r²SCAN predicts that Sc₃CoGe₂ (Pnma) has a resistivity times mean free path along worst axis of 96.3 ×10⁻¹⁶ Ω m² and a spin polarisation of current of -6 %.